{"formula": "monoclinic Rb2NaAcCl6", "sg": "P2_1/c, monoclinic", "xc": "r²SCAN+rVV10", "formation energy relative to the convex hull [meV/atom]": 61, "cohesive energy [eV/atom]": 3.94, "ρ [g/cc]": 3.32, "formation enthalpy with spin-orbit coupling [eV/atom]": -2.493}
{"formula": "monoclinic Bi7Ti4TaO21", "sg": "C2, monoclinic", "xc": "r2SCAN", "formation energy relative to the convex hull [meV/atom]": 0.0, "cohesive energy [eV/atom]": 5.37, "ρ [g/cc]": 8.35, "formation enthalpy with spin-orbit coupling [eV/atom]": -2.162}
{"formula": "Mg3BiSb", "sg": "P-1", "xc": "r²SCAN+rVV10", "formation energy relative to the convex hull [meV/atom]": 20, "cohesive energy [eV/atom]": 2.54, "ρ [g/cc]": 4.44, "formation enthalpy with spin-orbit coupling [eV/atom]": -0.368}
{"formula": "BaAgScSeS2", "sg": "Cmcm", "xc": "r2SCAN", "formation energy relative to the convex hull [meV/atom]": 94, "cohesive energy [eV/atom]": 4.59, "ρ [g/cc]": 4.99}